Calculated properties

tetragonal Al$_2$GeTe$_4$ (I$\bar{4}$); r2SCAN+rVV10 (remark: elastically unstable); elastic constant (C16) 2.2 GPa
orthorhombic Ba$_2$AlSn$_2$ (Ibam); r²SCAN; elastic constant (C11) 54.0 GPa; elastic constant (C12) 18.2 GPa; elastic constant (C13) 16.4 GPa; elastic constant (C22) 56.4 GPa; elastic constant (C23) 13.9 GPa; elastic constant (C33) 65.2 GPa
rhombohedral CuNi$_2$GeO$_6$ (R3); r2SCAN+U; elastic constant (C11) 338 GPa; elastic constant (C12) 164 GPa; elastic constant (C13) 141 GPa; elastic constant (C33) 314 GPa; elastic constant (C44) 76.4 GPa; elastic constant (C14) 2.1 GPa
Mg(IO3)2 (P21); r²SCAN; elastic constant (C46) 0.4 GPa
ScPdIn (P-62m); r²SCAN; elastic constant (C11) 167 GPa; elastic constant (C12) 90.0 GPa; elastic constant (C13) 89.4 GPa; elastic constant (C33) 108 GPa; elastic constant (C44) 43.9 GPa
rhombohedral BaSrNiRh (R3m); r2SCAN+rVV10; elastic constant (C11) 78.9 GPa; elastic constant (C12) 34.3 GPa; elastic constant (C13) 4.1 GPa; elastic constant (C33) 25.9 GPa; elastic constant (C44) 1.4 GPa; elastic constant (C14) 0.8 GPa
Hf6InN (R-3); r²SCAN; elastic constant (C15) -16.7 GPa
monoclinic NdP$_5$O$_{14}$ (NdPP) (P2$_1$/c); r²SCAN; elastic constant (C46) -0.5 GPa
hexagonal Nb$_4$SiC$_2$P (P$\bar{6}$m2); r²SCAN; elastic constant (C11) 346 GPa; elastic constant (C12) 134 GPa; elastic constant (C13) 176 GPa; elastic constant (C33) 374 GPa; elastic constant (C44) 201 GPa
triclinic TlC$_3$H$_2$Se (P$\bar{1}$); r²SCAN; elastic constant (C45) 0.9 GPa; elastic constant (C46) 0.9 GPa; elastic constant (C56) -1.2 GPa
monoclinic Ba$_2$Mn$_2$As$_2$O (C2/m); r²SCAN; elastic constant (C46) 6.1 GPa
monoclinic ordered Ga$_{0.75}$Al$_{0.25}$N (Pm); r²SCAN; elastic constant (C46) 0.6 GPa